Sc2Zr2MoTc7 [R3m] / r²SCAN with the coupling to phonons / linear specific heat coefficient at the r2SCAN level 58.58 mJ/(mol K²)
Zr5Ge3 [P63/mcm] / r²SCAN with the coupling to phonons / linear specific heat coefficient at the r2SCAN level 9.39 mJ/(mol K²)
TlPtPd₂ [I4/mmm] / r²SCAN with the coupling to phonons / linear specific heat coefficient at the r2SCAN level 4.32 mJ/(mol K²)
Nb₃Zr₂Se [P4/nmm] / r²SCAN with the coupling to phonons / linear specific heat coefficient at the r2SCAN level 31.66 mJ/(mol K²)
Li₅Si₂ [R-3m] / r²SCAN with the coupling to phonons / linear specific heat coefficient at the r2SCAN level 2.95 mJ/(mol K²)
Nb₄ErC₅ [R-3m] / r²SCAN with the coupling to phonons / linear specific heat coefficient at the r2SCAN level 15.13 mJ/(mol K²)
InLi₅B₄ [P2/m] / r²SCAN with the coupling to phonons / linear specific heat coefficient at the r2SCAN level 7.30 mJ/(mol K²)
Pb₄AuNi₃Zr₄ [P-43m] / r²SCAN with the coupling to phonons / linear specific heat coefficient at the r2SCAN level 8.99 mJ/(mol K²)
ScYS₂ [P6₃/mmc] / r²SCAN with the coupling to phonons / linear specific heat coefficient at the r2SCAN level 6.78 mJ/(mol K²)
Li₄Si [I4/m] / r²SCAN with the coupling to phonons / linear specific heat coefficient at the r2SCAN level 1.60 mJ/(mol K²)
CoCuBe2 [P4/mmm] / r²SCAN with the coupling to phonons / linear specific heat coefficient at the r2SCAN level 2.13 mJ/(mol K²)